Calculated properties

The (0001) surface plane of Zr6MnTe2 (P-62m) (top layer Zr3Te2, then Zr3Mn and, on the other side, top layer Zr3Mn, then Zr3Te2) was studied in r2SCAN, where its γ_avg equals 1.51 J/m^2 and its mean surface stress (fxx + fyy)/2 (tension positive) equals 0.6 N/m.

The (001) surface of AgCuHgSnTe4 (I-4) (ending in half a plane of AgCu over 2 Te) was studied in r2SCAN+rVV10, where its γ_avg equals 0.49 J/m^2 and its mean surface stress (fxx + fyy)/2 (tension positive) equals 0.2 N/m.

The (0 0 1) surface plane of double perovskite strontium magnesium tungstate (I4/m) (top layer Sr2O2, then MgWO4 and, on the other side, top layer MgWO4, then Sr2O2) was studied in r2SCAN, where its γ_avg equals 1.33 J/m^2, its energy of occupied surface states above the valence band maximum equals 0.83 eV and its mean surface stress (fxx + fyy)/2 (tension positive) equals 1.7 N/m.

Within r2SCAN, the (2 0 -1) surface plane of Ba3Zn4Si2 (C2/m) (top layer Ba, then Zn and, on the other side, top layer Zn, then Zn) is found to have a γ_avg of 0.69 J/m^2 and a mean surface stress (fxx + fyy)/2 (tension positive) of 0.2 N/m.

Within r2SCAN, the (2 1 1) surface plane of Mg4P6N12S (I-43m) (top layer half a layer of N, then N and, on the other side, top layer half a layer of N, then 2 P) is found to have a γ_avg of 2.17 J/m^2 and a mean surface stress (fxx + fyy)/2 (tension positive) of -0.1 N/m.

Within r2SCAN, the (1 0 0) surface plane of Ba2SrRhO6 (C2/m) (top layer 2 O, then SrRh and, on the other side, top layer O, then 2 Ba) is found to have a γ_avg of 0.85 J/m^2 and a mean surface stress (fxx + fyy)/2 (tension positive) of 0.8 N/m.

Within r2SCAN+rVV10, the (1 1 0) surface plane of Cu2InAlTe4 (I-42m) (top layer half a layer of Te, then 2 Cu and, on the other side, top layer half a layer of Te, then InAlTe2) is found to have a γ_avg of 0.71 J/m^2 and a mean surface stress (fxx + fyy)/2 (tension positive) of 0.7 N/m.

The (1 0 3) surface plane of La2Te (I4/mmm) (top layer La, then Te and, on the other side, top layer Te, then La) was studied in r2SCAN+rVV10, where its γ_avg equals 0.99 J/m^2 and its mean surface stress (fxx + fyy)/2 (tension positive) equals 1.3 N/m.

Within r2SCAN, the (1 1 1) surface plane of YPd2Sn (Fm-3m) (top layer Pd, then Sn and, on the other side, top layer Y, then Pd) is found to have a γ_avg of 1.30 J/m^2 and a mean surface stress (fxx + fyy)/2 (tension positive) of 3.1 N/m.

The (11-21) surface plane of ErPdTl (P-62m) (top layer Pd, then Tl and, on the other side, top layer 2 Pd, then 2 Er) was studied in r2SCAN, where its γ_avg equals 1.05 J/m^2 and its mean surface stress (fxx + fyy)/2 (tension positive) equals 1.3 N/m.

Within r2SCAN, the (111) surface of C15 HfZn2 (Fd-3m) (ending in 3 Zn over Hf and, on the other side, ending in Hf over Zn) is found to have a γ_avg of 1.75 J/m^2 and a mean surface stress (fxx + fyy)/2 (tension positive) of 1.7 N/m.

The (0001) surface plane of Mo2Se3S (P-6m2) (top layer Se, then Mo, Se, Se, Mo, Se and S and, on the other side, top layer Se, then Mo, Se and S) was studied in r2SCAN+rVV10, where its γ_avg equals 0.20 J/m^2, its energy per unit area to cleave the crystal equals 25.1 meV/Å² and its mean surface stress (fxx + fyy)/2 (tension positive) equals 0.0 N/m.

Within r2SCAN, the (110) surface of ZnGeAsP (Cc) (ending in half a plane of As over Zn and, on the other side, ending in half a plane of As over Zn, As and Ge) is found to have a γ_avg of 0.87 J/m^2, an energy of the lowest unoccupied surface state below the CBM of 0.76 eV and a mean surface stress (fxx + fyy)/2 (tension positive) of 2.2 N/m.

The (1 0 1) surface plane of chalcopyrite silver indium telluride (top layer Ag, then Te and Ag and, on the other side, top layer Te, then In, Te and In) was studied in r2SCAN+rVV10, where its γ_avg equals 0.41 J/m^2 and its mean surface stress (fxx + fyy)/2 (tension positive) equals 0.2 N/m.

Within r2SCAN+rVV10, the (01-12) surface plane of Hg4ZnTe5 (R3m) (top layer Te, then Hg, Te, Hg and Te and, on the other side, top layer Hg, then Te, Hg, Te and Zn) is found to have a γ_avg of 0.40 J/m^2 and a mean surface stress (fxx + fyy)/2 (tension positive) of 0.1 N/m.

Within r2SCAN, the (10-11) surface plane of Zr5ZnSb3 (P63/mcm) (top layer Zn, then Zr and, on the other side, top layer Zr, then Sb) is found to have a γ_avg of 1.59 J/m^2 and a mean surface stress (fxx + fyy)/2 (tension positive) of 1.7 N/m.

Within r2SCAN+U, the (0001) surface plane of BaFe4O7 (P63/m) (top layer Fe, then 3 O and, on the other side, top layer BaO, then Fe) is found to have a γ_avg of 1.07 J/m^2, an energy of the lowest unoccupied surface state below the CBM of 0.71 eV and a mean surface stress (fxx + fyy)/2 (tension positive) of 0.8 N/m.

Within r2SCAN, the (01-12) surface plane of La2Rh3Ir (R-3m) (top layer half a layer of La, then 2 Rh and, on the other side, top layer half a layer of La, then RhIr) is found to have a γ_avg of 1.63 J/m^2 and a mean surface stress (fxx + fyy)/2 (tension positive) of 1.9 N/m.

Within r2SCAN+rVV10, the (0 0 1) surface plane of Ag2TeSe3 (Cc) (top layer half a layer of Se, then Ag2Te and, on the other side, top layer half a layer of Se, then Se) is found to have a γ_avg of 0.59 J/m^2 and a mean surface stress (fxx + fyy)/2 (tension positive) of 0.5 N/m.

Within r2SCAN+rVV10, the (10-10) surface plane of Sr5Bi3 (P63/mcm) (top layer SrBi, then Sr and, on the other side, top layer Sr, then Sr and Bi) is found to have a γ_avg of 0.68 J/m^2 and a mean surface stress (fxx + fyy)/2 (tension positive) of 0.5 N/m.

The (1 0 0) surface plane of Co2B (dicobalt boride) (Pnma) (top layer half a layer of Co, then Co and, on the other side, top layer half a layer of Co, then Co and 2 B) was studied in r2SCAN, where its γ_avg equals 2.67 J/m^2 and its mean surface stress (fxx + fyy)/2 (tension positive) equals 3.6 N/m.

The (1 0 3) surface plane of Ba2Mn3Sb2O2 (I4/mmm) (top layer BaMn, then Sb2O and, on the other side, top layer MnO, then BaMn) was studied in r2SCAN, where its γ_avg equals 0.70 J/m^2 and its mean surface stress (fxx + fyy)/2 (tension positive) equals 0.3 N/m.

The (0 1 0) surface plane of Y7Pt2Se2 (Imm2) (top layer Y, then Y and Y and, on the other side, top layer YSe2, then Y) was studied in r2SCAN, where its γ_avg equals 0.90 J/m^2 and its mean surface stress (fxx + fyy)/2 (tension positive) equals 0.4 N/m.

The (1 0 0) surface plane of Y2AuIn (P4/mmm) (top layer 2 Y, then AuIn and, on the other side, top layer AuIn, then 2 Y) was studied in r2SCAN, where its γ_avg equals 1.34 J/m^2 and its mean surface stress (fxx + fyy)/2 (tension positive) equals 0.6 N/m.

Within r2SCAN, the (0 1 0) surface plane of Y2Zn3Ge (Fmmm) (top layer YZnGe, then YZn2 and, on the other side, top layer YZn2, then YZnGe) is found to have a γ_avg of 1.48 J/m^2 and a mean surface stress (fxx + fyy)/2 (tension positive) of 1.4 N/m.

Within r2SCAN, the (100) surface of La2RhAu (Amm2) (ending in LaAu over LaRh and, on the other side, ending in LaRh over LaAu) is found to have a γ_avg of 0.94 J/m^2 and a mean surface stress (fxx + fyy)/2 (tension positive) of 0.4 N/m.

Within r2SCAN+rVV10, the (1 0 0) surface plane of Mg3HgSe4 (P-43m) (top layer Mg (out of MgHg), then 2 Se and, on the other side, top layer Hg (out of MgHg), then 2 Se) is found to have a γ_avg of 0.61 J/m^2 and a mean surface stress (fxx + fyy)/2 (tension positive) of -0.2 N/m.

Within r2SCAN, the (1 0 1) surface plane of LaIrGe3 (I4mm) (top layer La, then Ge and, on the other side, top layer Ge, then Ge and Ir) is found to have a γ_avg of 1.19 J/m^2 and a mean surface stress (fxx + fyy)/2 (tension positive) of 1.6 N/m.

The (11-20) surface plane of Ni2GaSbO6 (R3) (top layer O, then O and O and, on the other side, top layer O, then O, O and Ni2GaSb) was studied in r2SCAN+U, where its γ_avg equals 1.80 J/m^2, its energy of occupied surface states above the valence band maximum equals 1.12 eV, its energy of the lowest unoccupied surface state below the CBM equals 0.31 eV and its mean surface stress (fxx + fyy)/2 (tension positive) equals 1.2 N/m.

Within r2SCAN, the (21-30) surface plane of hexagonal lanthanum phosphate (top layer O (out of LaPO6), then O, half a layer of La2P2O2, O, LaPO5 (out of LaPO6) and O) is found to have a γ_avg of 0.65 J/m^2, an energy of occupied surface states above the valence band maximum of 0.43 eV, an energy of the lowest unoccupied surface state below the CBM of 0.37 eV and a mean surface stress (fxx + fyy)/2 (tension positive) of 1.2 N/m.

The (1 1 0) surface plane of A15 niobium-germanium (top layer half a layer of Ge, then Nb) was studied in r2SCAN, where its γ_avg equals 2.11 J/m^2 and its mean surface stress (fxx + fyy)/2 (tension positive) equals 2.4 N/m.

Within r2SCAN+rVV10, the (1 0 1) surface plane of ZnSnSb2 (zinc tin antimonide) (I-42d) (top layer half a layer of Zn, then Sb) is found to have a γ_avg of 0.71 J/m^2 and a mean surface stress (fxx + fyy)/2 (tension positive) of 1.0 N/m.